Simulation summary

When CeNi2B2C (I4/mmm, #139) is calculated with r2SCAN meta-GGA, the unit cell volume is 133.3 Å³ and the number of formula units Z is 2. When Sn2SSe3 (P3m1, #156) is calculated with rev-vdW-DF2, the unit cell volume is 156.0 Å³, the number of formula units Z is 1 and the volume per atom is 26.00 Å³. When Mg3ZnS4 (Cm, #8) is calculated with DFT (PBEsol), the unit cell volume is 347.1 Å³ and the number of atoms in the cell is 16. We ran DFT (PBEsol) on Ti3Mo5 (Cmmm) and found that its unit cell volume (Z = 2) is 244.0 Å³. We ran PET-OMat-S (machine-learned potential) on LaNiGe (P63/mmc) and found that its unit cell volume (Z = 2) is 127.9 Å³. We ran r2SCAN meta-GGA on L12 Ni3Ge and found that its unit cell volume is 44.08 Å³ and its number of atoms in the cell is 4. When Mn2F7 (C2/c, #15) is calculated with r²SCAN+U+rVV10, the unit cell volume (36 atoms) is 447.8 Å³ and the volume per atom is 12.44 Å³. We ran r2SCAN meta-GGA on Sr4Sb6O19 (I23, #197) and found that its unit cell volume is 825.9 Å³, its number of atoms in the cell is 58 and its volume per atom is 14.24 Å³. When BaCuSeF (P4/nmm, #129) is calculated with HSE06 hybrid DFT, the unit cell volume is 165.6 Å³, the number of formula units Z is 2 and the volume per atom is 20.69 Å³. When Sc2Pt2Ge (P4/mbm, #127) is calculated with r2SCAN meta-GGA, the unit cell volume (10 atoms) is 181.6 Å³. When LaY5C3Se3 (Cm, #8) is calculated with vdW-DF3-opt1, the unit cell volume (Z = 2) is 489.6 Å³. When SrCaSe2S2 (C2) is calculated with HSE06+D3, the unit cell volume is 276.5 Å³ and the number of formula units Z is 2.